* Mn4Co8GaSi3 (R-3m): DFT-r2SCAN E_hull 0.0 meV atom⁻¹, cohesive energy of the solid 4.65 eV/atom, D(EF) 0.36 per eV per atom, bare electronic specific heat coefficient γ 13.6 mJ/(mol K²), mass per unit volume 7.97 g/cc
* γ-MgAgSb: r2SCAN+rVV10 molar heat capacity at constant volume at 50 K 30.3 J/(mol K), molar heat capacity at constant volume at 100 K 54.9 J/(mol K), molar heat capacity at constant volume at 200 K 68.7 J/(mol K), molar heat capacity at constant volume at 298 K 72.0 J/(mol K), molar heat capacity at constant volume at 600 K 74.1 J/(mol K), molar heat capacity at constant volume at 1000 K 74.7 J/(mol K)
* Hf₂IrNi₃ (R-3m): PBEsol+DMFT γ 11.442 mJ/(mol K²)
* La₆Sb₅Se (C2/m): r2SCAN+rVV10 E_hull 0.0 meV atom⁻¹, cohesive energy of the solid 5.16 eV/atom, D(EF) 0.23 per eV per atom, bare electronic specific heat coefficient γ 6.6 mJ/(mol K²), mass per unit volume 6.25 g/cc, spin-orbit-corrected formation energy per atom -1.664 eV/atom